Computed values

1. Ca5Au2 (space group C2/c): WC density of states within about 0.4 eV of the Fermi energy 0.800 states/eV per atom
2. Li2SnF6 (space group P42/mnm), at 300 K: r2SCAN median phonon mean free path for heat conduction 7.8 nm, median velocity of the phonons responsible for heat conduction 2.3 km s⁻¹, median phonon lifetime (heat-carrying modes) 3.5 ps
3. Na2LiTlI4 (space group Cmmm, No. 65): PBEsol volume 33.0 Å^3/atom
4. tungsten tetrachloride oxide (WOCl4) (space group I4, No. 79), electrons in the conduction band: r²SCAN + spin-orbit coupling S at carrier concentration 1e+18 cm⁻³ and T = 900 K -763 uV/K, S at carrier concentration 1e+19 cm⁻³ and T = 900 K -565 uV/K, S at carrier concentration 1e+20 cm⁻³ and T = 900 K -367 uV/K, S at carrier concentration 1e+21 cm⁻³ and T = 900 K -173 uV/K
5. Ge0.21875Si0.78125/Si heterostructure on Si0.90625Ge0.09375(001): HSE06 + spin-orbit coupling barrier height for electrons going from Ge0.21875Si0.78125 to Si -0.123 eV, barrier height for holes going from Ge0.21875Si0.78125 to Si 0.189 eV, calculated band gap of Ge0.21875Si0.78125 1.000 eV, calculated band gap of Si 1.067 eV
6. VRu3 (space group Pm-3m): PBEsol volume 13.3 Å^3/atom
7. YAu8Al2 (space group C2/m, No. 12): r2SCAN C_abs/V of a small sphere in water (400–700 nm) 17 μm²/μm³, C_abs/V of a small sphere in water (700–1350 nm) 3.8 μm²/μm³
8. a-(Nb2O5)0.53(Ta2O5)0.47: r²SCAN+rVV10 (remark: a learned potential made the glass; the cells have voids) Cahill-Pohl lower limit to the thermal conductivity at 300 K 0.74 W/mK, high-temperature minimum thermal conductivity (Cahill model) 0.79 W/mK, longitudinal acoustic (LA) sound velocity v_LA 3.99 km s⁻¹, transverse acoustic velocity 2.27 km s⁻¹
9. Hg4SeS3 (space group C2, No. 5): HSE06 calculated lowest direct bandgap 2.34 eV, calculated electronic band gap E_g with SOC included 2.31 eV
10. Hg2TlBr (space group Cmcm, No. 63): r²SCAN+rVV10 EFG V_zz (Tl) -4.67 ×10²¹ V/m², EFG V_zz (Br) 0.36 ×10²¹ V/m², quadrupole asymmetry parameter for bromine 0.67, Br quadrupolar coupling magnitude 2.67 MHz, Br NQR frequency ν_NQR (highest line) 1.43 MHz
11. GdScGe (space group I4/mmm, No. 139): PBEsol Drude plasma energy ħω_p in the majority-spin channel 1.9 eV, minority-spin plasma energy 1.3 eV, electron-phonon coupling strength in the minority spin channel 0.20, λ_tr (minority spin) 0.24
12. Sr2ZnF6 (space group Cmce, No. 64): r2SCAN (remark: has imaginary modes) high-frequency dielectric constant 2.31, RI 1.52, n_max − n_min 0.023, reflectivity below the band gap 0.042, α_el 9.11 Å³ per formula unit, frequency of the highest polar LO mode 536 cm⁻¹
13. Sr2IrSn6 (space group Amm2, No. 38): r2SCAN interband ε_2 at 3 eV 11, interband ε_2 at 5 eV 7.4
14. Ra2NiNpO6 (space group Fm-3m, No. 225): r²SCAN+U O NQR frequency ν_NQR (highest line) 0.897 MHz
15. SrNdCuGaO5 (space group Cm, No. 8): r2SCAN (remark: 4f moments left out) highest magnetic moment on any atom 0.51 μB, magnetization 0.00 T, magnetic energy difference ΔE = E_other − E_FM (lowest-energy other order) -91 meV per magnetic atom
16. Li4Fe3CoAs4 (space group Pban, No. 50): r²SCAN+DMFT at 600 K with a fixed double counting minimum of the magnetic-ion character at the VBM and at the CBM (DMFT, 0 if gapless or if the gap is set by a wide band) 0.00 %